CuLi$_2$S$_4$Si (Pmn2$_1$) | r²SCAN | magnetic moment per formula unit: 0.00 μB
CrPd$_6$Sb (P4/mmm) | r²SCAN | total spin moment per formula unit: 0.00 μB
GaLa$_5$Sn$_2$ (I4/mcm) | r²SCAN | magnetic moment: 2.70 μB per formula unit
As$_2$Ga$_2$In$_2$O$_{11}$ (P321) | r2SCAN+rVV10 | total magnetic moment: 0.00 μB per formula unit
HfLi$_2$S$_3$ (C2/m) | r²SCAN | total magnetic moment per formula unit: 0.00 μB
As$_2$BeGaK (I$\bar{4}$m2) | r2SCAN+rVV10 | total spin moment: 0.00 μB per formula unit
O$_5$VW (P4/n) | r2SCAN+D3(BJ)-ATM (remark: other calculations of this phase find no net moment) | total magnetic moment per formula unit: 1.00 μB
Ca$_6$PbPd (Immm) | r²SCAN | total spin moment: 0.00 μB/formula unit
MnNi$_2$Te$_3$ (P2$_1$/m) | r2SCAN+rVV10 (remark: the magnetic order is undecided) | magnetic moment: 2.50 μB per formula unit
CsVI6 (F-43m) | LDA (remark: another spin order may be lower) | net moment per formula unit: 0.53 μB
H$_7$MgNdNi$_4$ (F$\bar{4}$3m) | r²SCAN (remark: 4f moments left out; the magnetic order is undecided) | magnetic moment: 1.0 μB/formula unit
CoFeSiTi (P4$_2$22) | GGA-PBEsol (remark: another spin order may be lower) | total magnetic moment per formula unit: 0.85 μB